DFT results

[DFT-LDA] NbSnS2Se2 (space group P-6m2): lowest q = 0 optical phonon frequency ν_opt (minus sign if imaginary) = 39.86 1/cm
[HSE06 hybrid DFT] barium sodium gold oxide Ba2NaAuO4 (space group P4/mmm): lowest q = 0 optical phonon frequency ν_opt (minus sign if imaginary) = 62.24 1/cm
[r2SCAN meta-GGA] Al4InAsSb4 (space group R3m), -1.5% uniaxial strain along [11-20]: lowest q = 0 optical phonon frequency ν_opt (minus sign if imaginary) = 31.54 1/cm
[r2SCAN meta-GGA] Ag3SO4F (space group P-43m), -3% uniaxial strain along [110]: lowest q = 0 optical phonon frequency ν_opt (minus sign if imaginary) = 22.85 1/cm